First-principles data

When Mg3SeS2 (Cc) (temperature: 300 K) is calculated with r2SCAN meta-GGA, the intragrain lattice thermal conductivity along a for a grain size of 100 nm is 7.2 W/(m K), the κL ∥ b (within one 100 nm grain) is 6.1 W/(m K) and the phonon thermal conductivity in the c direction inside one 100 nm grain is 7.5 W/(m K).

We ran r2SCAN+rVV10 on PtSeS (P2_1/m) (temperature: 600 K) and found that its intragrain lattice thermal conductivity along a for a grain size of 100 nm is 0.81 W/(m K), its κL ∥ b (within one 100 nm grain) is 21 W/(m K) and its phonon thermal conductivity in the c direction inside one 100 nm grain is 19 W/(m K).

When Nb2PtSe2S4 (C2/m) (temperature: 600 K) is calculated with r2SCAN+rVV10 (remark: metallic, and in good metals electrons carry most of the heat; the lattice part leaves out scattering by electrons, so may be too high), the intragrain lattice thermal conductivity along a for a grain size of 100 nm is 0.76 W/(m K), the κL ∥ b (within one 100 nm grain) is 9.1 W/(m K) and the phonon thermal conductivity in the c direction inside one 100 nm grain is 2.6 W/(m K).

We ran r2SCAN+rVV10 on Ga2TeS2 (I4_1md) (temperature: 600 K) and found that its intragrain lattice thermal conductivity along a for a grain size of 100 nm is 1.2 W/(m K), its κL ∥ b (within one 100 nm grain) is 1.2 W/(m K) and its phonon thermal conductivity in the c direction inside one 100 nm grain is 1.2 W/(m K).

When monoclinic GeP (C2/m) (temperature: 300 K) is calculated with r2SCAN+rVV10, the intragrain lattice thermal conductivity along a for a grain size of 100 nm is 3.2 W/(m K), the κL ∥ b (within one 100 nm grain) is 22 W/(m K) and the phonon thermal conductivity in the c direction inside one 100 nm grain is 4.6 W/(m K).

When PSe (P21/c) (at 300 K) is calculated with r2SCAN+rVV10, the intragrain lattice thermal conductivity along a for a grain size of 100 nm is 0.30 W/(m K), the κL ∥ b (within one 100 nm grain) is 1.3 W/(m K) and the phonon thermal conductivity in the c direction inside one 100 nm grain is 0.26 W/(m K).

When SrLa2O4 (Pnma) (temperature: 300 K) is calculated with r2SCAN meta-GGA, the intragrain lattice thermal conductivity along a for a grain size of 100 nm is 1.2 W/(m K), the κL ∥ b (within one 100 nm grain) is 2.2 W/(m K) and the phonon thermal conductivity in the c direction inside one 100 nm grain is 1.1 W/(m K).

When GeS (P3m1) (temperature: 600 K) is calculated with r2SCAN+rVV10, the intragrain lattice thermal conductivity along a for a grain size of 100 nm is 4.8 W/(m K), the κL ∥ b (within one 100 nm grain) is 4.8 W/(m K) and the phonon thermal conductivity in the c direction inside one 100 nm grain is 1.0 W/(m K).

When BeP2O6 (P21/c) (at 300 K) is calculated with r2SCAN meta-GGA, the intragrain lattice thermal conductivity along a for a grain size of 100 nm is 2.6 W/(m K), the κL ∥ b (within one 100 nm grain) is 2.9 W/(m K) and the phonon thermal conductivity in the c direction inside one 100 nm grain is 4.3 W/(m K).

When RuP2O7 (P-1) (at 300 K) is calculated with r2SCAN meta-GGA, the intragrain lattice thermal conductivity along a for a grain size of 100 nm is 6.4 W/(m K), the κL ∥ b (within one 100 nm grain) is 5.2 W/(m K) and the phonon thermal conductivity in the c direction inside one 100 nm grain is 4.4 W/(m K).

When AlCr3VS8 (R3m) (temperature: 600 K) is calculated with r2SCAN meta-GGA, the intragrain lattice thermal conductivity along a for a grain size of 100 nm is 2.6 W/(m K), the κL ∥ b (within one 100 nm grain) is 2.6 W/(m K) and the phonon thermal conductivity in the c direction inside one 100 nm grain is 2.5 W/(m K).

When GdCu2O4 (C2/c) (at 300 K) is calculated with r2SCAN meta-GGA, the intragrain lattice thermal conductivity along a for a grain size of 100 nm is 7.2 W/(m K), the κL ∥ b (within one 100 nm grain) is 8.3 W/(m K) and the phonon thermal conductivity in the c direction inside one 100 nm grain is 7.2 W/(m K).

When CaTi(BO3)2 (R-3) (at 600 K) is calculated with r2SCAN meta-GGA, the intragrain lattice thermal conductivity along a for a grain size of 100 nm is 4.6 W/(m K), the κL ∥ b (within one 100 nm grain) is 4.6 W/(m K) and the phonon thermal conductivity in the c direction inside one 100 nm grain is 2.5 W/(m K).

When TlNdMo2O8 (P4/nnc) (temperature: 300 K) is calculated with r2SCAN meta-GGA, the intragrain lattice thermal conductivity along a for a grain size of 100 nm is 1.0 W/(m K), the κL ∥ b (within one 100 nm grain) is 1.0 W/(m K) and the phonon thermal conductivity in the c direction inside one 100 nm grain is 1.2 W/(m K).

When rhombohedral HoOF (temperature: 600 K) is calculated with r2SCAN meta-GGA, the intragrain lattice thermal conductivity along a for a grain size of 100 nm is 3.1 W/(m K), the κL ∥ b (within one 100 nm grain) is 3.1 W/(m K) and the phonon thermal conductivity in the c direction inside one 100 nm grain is 2.2 W/(m K).

We ran r2SCAN meta-GGA on Sr2Zr7O16 (R-3) (temperature: 600 K) and found that its intragrain lattice thermal conductivity along a for a grain size of 100 nm is 2.8 W/(m K), its κL ∥ b (within one 100 nm grain) is 2.8 W/(m K) and its phonon thermal conductivity in the c direction inside one 100 nm grain is 2.9 W/(m K).